Computed values

- tetragonal CdAg2SiTe4 (I-42m), vacancy on the silicon sublattice, in the growth regime where the defect forms most readily: r2SCAN+rVV10 with HSE06 band edges ΔE_f(q = +2) with the Fermi energy at the VBM 1.63 eV, ΔE_f(q = +1) with the Fermi energy at the VBM 2.07 eV, ΔE_f(q = -3) with the Fermi energy at the VBM 4.39 eV
- CaHfTi2O7 (P-1), Ti vacancy, site 2i at 0.08 0.48 0.25, in the growth that favours it most: r2SCAN with HSE06 band edges ΔE_f(q = -3) with the Fermi energy at the VBM 10.56 eV, ΔE_f(q = -4) with the Fermi energy at the VBM 12.34 eV
- trigonal Ca2SrO3 (P-3m1), native oxygen interstitial, in the growth regime where the defect forms most readily: r2SCAN with HSE06 band edges ΔE_f(q = +1) with the Fermi energy at the VBM 1.55 eV, ΔE_f(q = 0) with the Fermi energy at the VBM 2.15 eV, ΔE_f(q = -1) with the Fermi energy at the VBM 5.57 eV, ΔE_f(q = -2) with the Fermi energy at the VBM 8.40 eV
- triclinic In3AsSe6 (P-1), hydrogen interstitial, in the growth regime where the defect forms most readily: r2SCAN+rVV10 with HSE06 band edges ΔE_f(q = +1) with the Fermi energy at the VBM 0.34 eV, ΔE_f(q = -1) with the Fermi energy at the VBM 2.64 eV
- monoclinic ordered Sc0.125Ga0.875N (Cm), native nitrogen interstitial, in the growth regime where the defect forms most readily: r2SCAN with HSE06 band edges ΔE_f(q = +2) with the Fermi energy at the VBM 2.11 eV, ΔE_f(q = +1) with the Fermi energy at the VBM 3.16 eV, ΔE_f(q = 0) with the Fermi energy at the VBM 4.76 eV, ΔE_f(q = -1) with the Fermi energy at the VBM 7.40 eV
- half-Heusler BiCoZr, vacancy on the bismuth sublattice, in the growth regime where the defect forms most readily: r2SCAN with HSE06 band edges ΔE_f(q = +1) with the Fermi energy at the VBM 3.91 eV
- orthorhombic MgSiN2, aluminum replacing magnesium, in the growth regime where the defect forms most readily: r2SCAN with HSE06 band edges ΔE_f(q = +1) with the Fermi energy at the VBM -2.66 eV
- CaIn2O4 (Fd-3m), F on O's site, in the growth that favours it most: r2SCAN with HSE06 band edges ΔE_f(q = +1) with the Fermi energy at the VBM -2.08 eV, ΔE_f(q = 0) with the Fermi energy at the VBM 1.43 eV
- monoclinic La2SiO5 (C2/c), hydrogen interstitial, in the growth regime where the defect forms most readily: r2SCAN with HSE06 band edges ΔE_f(q = +1) with the Fermi energy at the VBM -2.48 eV, ΔE_f(q = -1) with the Fermi energy at the VBM 5.55 eV
- Rb2YScTe4 (P2/m), Zr on Y's site, in the growth that favours it most: r2SCAN+rVV10 with HSE06 band edges ΔE_f(q = +1) with the Fermi energy at the VBM -0.93 eV, ΔE_f(q = 0) with the Fermi energy at the VBM 0.27 eV, ΔE_f(q = -1) with the Fermi energy at the VBM 1.93 eV, ΔE_f(q = -2) with the Fermi energy at the VBM 3.93 eV
- rhombohedral SnPbTe2 (R3m), tellurium on the tin site, in the growth regime where the defect forms most readily: r2SCAN+rVV10 with HSE06 band edges (remark: further charges may be stable) ΔE_f(q = 0) with the Fermi energy at the VBM 0.90 eV
- Cu2GeS3 (Imm2), interstitial S, in the growth that favours it most: r2SCAN with HSE06 band edges (remark: further charges may be stable) ΔE_f(q = 0) with the Fermi energy at the VBM 2.34 eV
- rhombohedral La2OSeF2 (R-3m), vacancy on the fluorine sublattice, 6c position, (x, y, z) = (0, 0, 0.35), growth chemical potentials minimizing the defect's E_form: r2SCAN with HSE06 band edges ΔE_f(q = +1) with the Fermi energy at the VBM -2.29 eV
- cubic ordered In0.875Al0.125As (F-43m), nickel replacing indium, 4a position (0, 0, 0), optimal growth conditions for forming this defect: r2SCAN+rVV10 with HSE06 band edges ΔE_f(q = 0) with the Fermi energy at the VBM 1.53 eV, ΔE_f(q = -1) with the Fermi energy at the VBM 1.91 eV, ΔE_f(q = -2) with the Fermi energy at the VBM 3.19 eV
- Ag3Cu3P2S8 (P1), Cd on Ag's site, site 1a at 0.01 0.47 0.74, in the growth that favours it most: r2SCAN with HSE06 band edges (remark: further charges may be stable) ΔE_f(q = +1) with the Fermi energy at the VBM -0.21 eV, ΔE_f(q = 0) with the Fermi energy at the VBM 1.74 eV, ΔE_f(q = -1) with the Fermi energy at the VBM 3.61 eV
- chalcopyrite CuGaSe2 (I-42d), interstitial Se, in the growth that favours it most: r2SCAN with HSE06 band edges ΔE_f(q = +1) with the Fermi energy at the VBM 2.32 eV, ΔE_f(q = 0) with the Fermi energy at the VBM 2.62 eV, ΔE_f(q = -1) with the Fermi energy at the VBM 4.39 eV, ΔE_f(q = -2) with the Fermi energy at the VBM 5.88 eV